Calculated properties

PBEsol gives B4 MgSe a volume of the conventional unit cell of 104.6 Å³ and a number of formula units Z of 2.

r2SCAN predicts that trigonal Y₃Cu₂Ga (P3̄m1) has a volume of the conventional unit cell (Z = 2) of 258.6 Å³.

CHGNet 0.3.0 (machine-learned potential) gives ε-FeSi (P213) a volume of the conventional unit cell of 87.50 Å³, a number of formula units Z of 4 and a volume per atom of 10.94 Å³.

r²SCAN+rVV10 gives monoclinic SrYGaGeO₆ (Pc) a volume of the conventional unit cell (20 atoms) of 219.6 Å³ and a volume per atom of 10.98 Å³.